At the r2SCAN meta-GGA level, a neutral O vacancy in BaGeTeO6 (P-6c2) (O-rich) shows a unrelaxed formation energy of 4.17 eV and a change of net moment of 0.0 μB. At the r2SCAN meta-GGA level, a neutral Gd vacancy in Gd2ReO5 (P4/n) (Gd-rich) shows a unrelaxed formation energy of 13.13 eV and a change of net moment of 6 μB. At the r2SCAN+rVV10 level, V(Te)^{0} in Cu2SnTe3 (#44) (2b lattice site, (x, y, z) = (0, 0.5, 0.22), Te-rich chemical potential limit) shows a unrelaxed formation energy of 2.56 eV and a change of net moment of 0.0 μB. At the r2SCAN meta-GGA level, Vac(V)^{0} in V7Al45 (#12) (8j site at (0.09, 0.33, 0.42), V-rich conditions) shows a unrelaxed formation energy of 2.16 eV.